r²SCAN gives monoclinic intermetallic Sr3Mg2Al4 (space group C2/m) an ε_2 at 3 eV excluding the intraband (Drude) term of 11 and an ε_2 at 5 eV excluding the intraband (Drude) term of 3.4.

HSE06 gives rhombohedral CaIn2CdCl6 (calcium indium cadmium chloride) (space group R3) a conduction-band effective mass of 0.84 m_0.